[r2SCAN] Ba3Fe2O5Te (P4/mmm): total magnetic moment = 0.00 μB per formula unit
[HSE06] Ag2CdSnTe4 (I-42m): total magnetic moment = 0.00 μB per formula unit